First-principles data

Cd3Tl2Sb3 (C2/m) was studied in r2SCAN+rVV10, where its rms displacement along one axis at 0 K (Cd) equals 0.050 Å, its rms displacement along one axis at 0 K (Tl) equals 0.049 Å and its rms displacement along one axis at 0 K (Sb) equals 0.043 Å.
MgHf3Ru4 (P4/mmm, tetragonal) was studied in r2SCAN meta-GGA (remark: metallic, and in good metals electrons carry most of the heat), where its bulk over shear modulus equals 1.91, its longitudinal sound speed equals 4.99 km/s, its transverse sound speed equals 2.77 km/s, its mean sound speed equals 3.08 km/s, its Debye temperature equals 361 K and its minimum lattice thermal conductivity equals 0.91 W/(m K).
Within r2SCAN meta-GGA, SrCuSbS3 (P21/m, monoclinic) is found to have an electron mass (along b) of 0.19 m_e, an electron mass (at 3° from a) of 0.62 m_e and an electron mass (at 3° from the normal to the ab plane) of 16 m_e.
Within r2SCAN meta-GGA, Ca4Cu2Al3 (C2/m) is found to have a field gradient Vzz (Cu) of -2.81 ×10²¹ V/m², a field gradient's asymmetry (Cu) of 0.96, a quadrupole coupling size (Cu) of 15.0 MHz and a highest NQR line (Cu) of 8.55 MHz.
Within r2SCAN with HSE06 band edges, H in an interstitial position in ordered Hg0.5Zn0.5S (P-4m2, tetragonal) (under the most favorable growth conditions for the defect) is found to have a formation energy with Fermi level in mid gap of 0.94 eV.
Within r2SCAN meta-GGA, a neutral vacant N site in ZnGa2SnN4 (I-42m, tetragonal) (N-rich chemical potentials) is found to have a defect formation energy of 1.9 eV.
Holes in Nd2O2Se (P-3m1) was studied in r2SCAN with spin–orbit coupling, where its Seebeck coefficient at 600 K (doping 1e+18 per cm³) equals 591 μV/K, its Seebeck coefficient at 600 K (doping 1e+19 per cm³) equals 394 μV/K, its Seebeck coefficient at 600 K (doping 1e+20 per cm³) equals 208 μV/K and its Seebeck coefficient at 600 K (doping 1e+21 per cm³) equals 78 μV/K.
Within HSE06 with spin–orbit coupling, Ba4BiAsO (I4mm, tetragonal) is found to have a undoped Seebeck coefficient (a, 900 K) of -21 μV/K, a undoped Seebeck coefficient (c, 600 K) of -302 μV/K and a undoped Seebeck coefficient (c, 900 K) of -250 μV/K.
Within r2SCAN meta-GGA, Ca2CuSi2 (C2/m, monoclinic) is found to have a field gradient Vzz (Cu) of 3.31 ×10²¹ V/m², a field gradient's asymmetry (Cu) of 0.05, a quadrupole coupling size (Cu) of 17.6 MHz and a highest NQR line (Cu) of 8.81 MHz.
CaZnAl (F-43m) was studied in HSE12, where its lowest optical phonon at the zone centre (negative if imaginary) equals 150.4 cm⁻¹.
Within HSE06 hybrid DFT, Na3Ni2HfO6 (C2/m, monoclinic) is found to have a sizes of the largest moments within atomic spheres (Ni) of 1.47 μB.
Within r2SCAN meta-GGA, SnTe4 (R-3m, rhombohedral) is found to have a spin polarisation of the current, negative for the minority spin of 0.00 %, a lowest plasma frequency of any direction of 2.69 eV, a highest plasma frequency of any direction of 2.98 eV, a resistivity times mean free path of 41.8 10⁻¹⁶ Ω m², a resistivity times mean free path, along the best axis of 39.4 10⁻¹⁶ Ω m² and a resistivity times mean free path, along the worst axis of 47.6 10⁻¹⁶ Ω m².
Within r2SCAN+rVV10, PbIn2I8 (C2/m, monoclinic) is found to have an electron density of states mass of 0.75 m_e, an effective density of conduction states at 300 K of 1.6e+19 per cm³, a distance to the next conduction band of 0.34 eV, a hole mass of 1.7 m_e, a hole density of states mass of 2.6 m_e and an effective density of valence states at 300 K of 1.1e+20 per cm³.
WOF3 (C2/m, monoclinic) was studied in r2SCAN+U+rVV10, where its sizes of spin moments (with spin-orbit coupling, W) equals 0.40 μB.
Within r2SCAN meta-GGA, the (001) surface of BeP2 (C2/c) (ending in BeP over 2 P) is found to have a surface energy of 1.5 J/m².
Within r2SCAN meta-GGA, the (112) CoNiBe2 surface (P4/mmm, tetragonal) (ISPIN = 1) is found to have a surface energy of 3.1 J/m².
CuPdO3 (P-1, triclinic) was studied in r2SCAN meta-GGA, where its electron density of states mass equals 7.2 m_e, its effective density of conduction states at 300 K equals 4.8e+20 per cm³, its distance to the next conduction band of its spin equals 0.53 eV, its hole mass equals 2.5 m_e, its hole density of states mass equals 5.1 m_e and its effective density of valence states at 300 K equals 2.9e+20 per cm³.
Within r2SCAN meta-GGA, TiWCr (I4mm) is found to have a resistivity times mean free path along worst axis of 16.1 ×10⁻¹⁶ Ω m² and a spin polarisation of current of -4 %.
Within r2SCAN meta-GGA, SrPtIn4 (Cmcm, orthorhombic) is found to have an elastic constant (C11) of 108 GPa, an elastic constant (C12) of 31.4 GPa, an elastic constant (C13) of 57.4 GPa, an elastic constant (C22) of 111 GPa, an elastic constant (C23) of 36.6 GPa and an elastic constant (C33) of 82.4 GPa.
Conduction electrons in MoO2F2 (Cmcm, orthorhombic) was studied in r2SCAN with spin–orbit coupling, where its Seebeck coefficient at 300 K (doping 1e+18 per cm³) equals -609 μV/K, its Seebeck coefficient at 300 K (doping 1e+19 per cm³) equals -411 μV/K, its Seebeck coefficient at 300 K (doping 1e+20 per cm³) equals -214 μV/K and its Seebeck coefficient at 300 K (doping 1e+21 per cm³) equals -66 μV/K.
In experiments on In2S3 (β, I41/amd), the electronic permittivity is 6.5 (300 K, n-type). Within r2SCAN meta-GGA, In2S3 (Cc, monoclinic) is found to have a band gap's slope at 300 K of -0.83 meV/K, a band gap's zero point shift of -136 meV, a band gap's shift at 300 K of -315 meV, a band gap's change from 0 to 300 K of -179 meV and a mean electronic permittivity of 5.60.
Within r2SCAN+rVV10, C11H11N3O (P-1) is found to have a hole mass (at 4° from a) of 3.6 m_e and a hole mass (at 17° from [01−1]) of 8.6 m_e.
BaPdTeO6 (P312, trigonal) (at 600 kelvin) was studied in r2SCAN meta-GGA, where its cubic forces at classical thermal displacements percent of harmonic equals 19, its four phonon percent of heat carrying phonons scattering equals 11 and its tunnelling percent of conductivity equals 6.
Zr6FeAu2 (P-62m, hexagonal) was studied in r2SCAN meta-GGA, where its electrons per atom (filled shells, Zr 4d) equals 3.1, its band centre from the Fermi level (filled shells, Zr 4d) equals -1.63 eV, its electrons per atom (filled shells, Fe 3d) equals 6.9, its band centre from the Fermi level (filled shells, Fe 3d) equals -2.00 eV, its electrons per atom (filled shells, Au 5d) equals 9.5 and its band centre from the Fermi level (filled shells, Au 5d) equals -5.33 eV.
Within HSE06 with spin–orbit coupling, conduction electrons in CsK2Sb (Fm-3m, cubic) is found to have a Seebeck coefficient at 300 K (doping 1e+18 per cm³) of -265 μV/K, a Seebeck coefficient at 300 K (doping 1e+19 per cm³) of -106 μV/K and a Seebeck coefficient at 300 K (doping 1e+20 per cm³) of -80 μV/K.
A N substitutional on O in a-WO3 (avg. over sites, EF = 0 at the VBM, N2 and O2 molecule references) was studied in HSE06 hybrid DFT (remark: this method failed its lab check; a learned potential made the glass), where its formation energy (charge +1) equals 1.92 eV, its formation energy (charge 0) equals 4.87 eV and its formation energy (charge -1) equals 6.78 eV.
hexagonal Na3Sb was studied in r2SCAN+rVV10 shifted to the HSE06 gap, where its refractive index at 589 nm (across c) equals 3.38 and its refractive index at 589 nm (along c) equals 3.53.
ordered Ta0.5Nb0.5Al3 (P4/mmm, tetragonal) was studied in r2SCAN meta-GGA, where its states at the Fermi level equals 0.14 per eV per atom.
MnPt4CuGa2 (P4/mmm, tetragonal) was studied in r2SCAN meta-GGA, where its quadrupole coupling size (Cu) equals 4.47 MHz and its highest NQR line (Cu) equals 2.24 MHz.
Within HSE06 with spin–orbit coupling, conduction electrons in rhombohedral perovskite LaAlO3 is found to have a Seebeck coefficient at 300 K (doping 1e+18 per cm³) of -481 μV/K, a Seebeck coefficient at 300 K (doping 1e+19 per cm³) of -287 μV/K, a Seebeck coefficient at 300 K (doping 1e+20 per cm³) of -115 μV/K and a Seebeck coefficient at 300 K (doping 1e+21 per cm³) of -26 μV/K.
Within derived from AFQMC on cohesion (with the RPA's size correction), ordered Mg0.5Zn0.5O (P3m1, trigonal) is found to have a correlation contribution to the cohesive energy of 1.52 eV per atom.
Sr2CaGa2Ge2 (Immm, orthorhombic) was studied in r2SCAN meta-GGA, where its states at the Fermi level per eV per atom of its element (Sr 4d) equals 0.32, its states at the Fermi level per eV per atom of its element (Ca 3d) equals 0.37, its states at the Fermi level per eV per atom of its element (Ga 4s) equals 0.048, its states at the Fermi level per eV per atom of its element (Ga 4p) equals 0.20, its states at the Fermi level per eV per atom of its element (Ge 4s) equals 0.003 and its states at the Fermi level per eV per atom of its element (Ge 4p) equals 0.13.